{"formula": "CaV3Sb4", "sg": "Fmmm", "xc": "r²SCAN", "energy above hull [meV/atom]": 56, "cohesive energy [eV/atom]": 3.71, "states at Fermi level [per eV per atom]": 0.44, "unenhanced Sommerfeld coefficient [mJ/(mol K²)]": 8.24, "density [g/cm³]": 6.55, "formation energy with spin-orbit coupling [eV/atom]": -0.423}
{"formula": "La2Ag2GeSi", "sg": "P-6m2", "xc": "r²SCAN", "energy above hull [meV/atom]": 4, "cohesive energy [eV/atom]": 4.36, "states at Fermi level [per eV per atom]": 0.13, "unenhanced Sommerfeld coefficient [mJ/(mol K²)]": 1.86, "density [g/cm³]": 6.87}
{"formula": "Cu2MnInS4", "sg": "I-42m", "xc": "r²SCAN", "energy above hull [meV/atom]": 7, "cohesive energy [eV/atom]": 3.83, "states at Fermi level [per eV per atom]": 0.40, "unenhanced Sommerfeld coefficient [mJ/(mol K²)]": 7.60, "density [g/cm³]": 4.39}
{"formula": "La2FeCuC", "sg": "P4/mmm", "xc": "r²SCAN", "energy above hull [meV/atom]": 69, "cohesive energy [eV/atom]": 4.92, "states at Fermi level [per eV per atom]": 0.58, "unenhanced Sommerfeld coefficient [mJ/(mol K²)]": 6.80, "density [g/cm³]": 6.45}
{"formula": "Fe3Ni2Rh3", "sg": "Immm", "xc": "r²SCAN", "energy above hull [meV/atom]": 38, "cohesive energy [eV/atom]": 5.10, "states at Fermi level [per eV per atom]": 0.40, "unenhanced Sommerfeld coefficient [mJ/(mol K²)]": 7.52, "density [g/cm³]": 9.69}
{"formula": "Ca2MnGe2", "sg": "C2/m", "xc": "r²SCAN", "energy above hull [meV/atom]": 50, "cohesive energy [eV/atom]": 3.66, "states at Fermi level [per eV per atom]": 0.24, "unenhanced Sommerfeld coefficient [mJ/(mol K²)]": 2.85, "density [g/cm³]": 4.14}
{"formula": "Ba5Ag3", "sg": "I4/mcm", "xc": "r²SCAN", "energy above hull [meV/atom]": 18, "cohesive energy [eV/atom]": 2.53, "states at Fermi level [per eV per atom]": 0.76, "unenhanced Sommerfeld coefficient [mJ/(mol K²)]": 14.32, "density [g/cm³]": 5.07}
{"formula": "Cs6Rb2Au2O", "sg": "C2/m", "xc": "r²SCAN", "energy above hull [meV/atom]": 42, "cohesive energy [eV/atom]": 1.81, "states at Fermi level [per eV per atom]": 0.51, "unenhanced Sommerfeld coefficient [mJ/(mol K²)]": 13.2, "density [g/cm³]": 3.20, "formation energy with spin-orbit coupling [eV/atom]": -0.402}
{"formula": "TiVSe4", "sg": "C2/m", "xc": "r2SCAN+rVV10", "energy above hull [meV/atom]": 12, "cohesive energy [eV/atom]": 4.51, "states at Fermi level [per eV per atom]": 0.27, "unenhanced Sommerfeld coefficient [mJ/(mol K²)]": 3.78, "density [g/cm³]": 5.41}
{"formula": "Cu3AuZn2", "sg": "C2/c", "xc": "r²SCAN", "energy above hull [meV/atom]": 87, "cohesive energy [eV/atom]": 3.05, "states at Fermi level [per eV per atom]": 0.33, "unenhanced Sommerfeld coefficient [mJ/(mol K²)]": 4.62, "density [g/cm³]": 10.69, "formation energy with spin-orbit coupling [eV/atom]": -0.047}
{"formula": "Pd5Ag", "sg": "Cmmm", "xc": "r²SCAN", "energy above hull [meV/atom]": 11, "cohesive energy [eV/atom]": 3.91, "states at Fermi level [per eV per atom]": 1.20, "unenhanced Sommerfeld coefficient [mJ/(mol K²)]": 16.98, "density [g/cm³]": 11.58}
{"formula": "La3Sn4Bi", "sg": "I4/mcm", "xc": "r²SCAN", "energy above hull [meV/atom]": 27, "cohesive energy [eV/atom]": 4.24, "states at Fermi level [per eV per atom]": 0.62, "unenhanced Sommerfeld coefficient [mJ/(mol K²)]": 11.68, "density [g/cm³]": 7.49, "formation energy with spin-orbit coupling [eV/atom]": -0.847}